[r²SCAN+U] Li5Mn2Fe3O10 [P-1]: distance to the convex hull = 40 meV atom⁻¹, density = 4.27 g/cc
[MN15] Mg4ZnS5 [R-3m]: computed band-gap energy = 4.88 eV